First-principles data

crystal	space group	method	heat of formation [eV atom⁻¹]
beryllium diphosphide (BeP2)	P41212, #92	r2SCAN	-0.38